DFT results

* orthorhombic HfMo₅ [Cmmm]: r2SCAN meta-GGA unit cell volume (Z = 2) 196.0 Å³
* triclinic Ti₃BrCl₇ [P1]: r2SCAN+U+rVV10 unit cell volume 263.0 Å³, number of formula units Z 1, volume per atom 23.91 Å³
* AgCoF4 [P-1]: r2SCAN+U unit cell volume 163.7 Å³, number of atoms in the cell 12
* cubic Ta₃TiMn₈Al₄ [Pm3̄m]: DFT (PBEsol) unit cell volume (Z = 1) 208.1 Å³
* tetragonal Mg₂CuSn [P4/mmm]: HSE06 hybrid DFT (remark: doubtful: it relaxed to a cell whose proportions differ from the given one's by over 8%) unit cell volume 78.22 Å³, number of atoms in the cell 4
* tetragonal KO [P4₂/mnm]: MS2 unit cell volume (8 atoms) 167.5 Å³
* MgZnO2 [I-42d]: r2SCAN+D3(BJ)-ATM unit cell volume 187.4 Å³, number of formula units Z 4
* tetragonal NbAu [P4/mmm]: DFT-LDA unit cell volume 33.14 Å³, number of atoms in the cell 2